Boltzmann equation in r2SCAN, with Ti's mass set to 178.5 gives Sr₄Hf₃TiO₁₂ (P-1) (temperature: 300, grain: 20, mass of: Ti, mass: 178.5) a mean lattice thermal conductivity at 300 K by the Boltzmann equation in r2SCAN, with one element's mass changed of 2.74 W/(m K), a lattice thermal conductivity in its best direction at 300 K by the Boltzmann equation in r2SCAN, with one element's mass changed of 2.85 W/(m K), a lattice thermal conductivity in its worst direction at 300 K by the Boltzmann equation in r2SCAN, with one element's mass changed of 2.59 W/(m K), a ratio of the best direction's lattice thermal conductivity to the worst's at 300 K by the Boltzmann equation in r2SCAN, with one element's mass changed of 1.10, a mean lattice thermal conductivity with one isotope of each element at 300 K by the Boltzmann equation in r2SCAN, with one element's mass changed of 2.75 W/(m K) and a mean width of the phonons, as a share of their frequency, at 300 K by the Boltzmann equation in r2SCAN, with one element's mass changed of 3.74 %.